Simulation summary

O7 Ru1 Y3 in C222₁ / r²SCAN / hull distance 0.0 meV/atom / energy of cohesion 6.55 eV atom⁻¹ / density 5.61 g/cm^3
F6 In2 Zr1 in P3̄m1 / r²SCAN+rVV10 / hull distance 69 meV/atom / energy of cohesion 4.89 eV atom⁻¹ / density 3.97 g/cm^3